DFT results

## Ti-Mn-Sn compound Ti2Mn2Sn (space group Cmmm)
r2SCAN meta-GGA results
D(EF): 0.74 per eV per atom

## Sc12C5S (space group C2/m)
r2SCAN meta-GGA results
D(EF): 0.42 per eV per atom

## Sc-Mg-Hf-Rh compound Sc2MgHfRh4 (space group R-3m)
r2SCAN meta-GGA results
D(EF): 0.23 per eV per atom

## Mg-In-Sn compound Mg2In3Sn4 (space group C2/m)
r2SCAN meta-GGA results
D(EF): 0.34 per eV per atom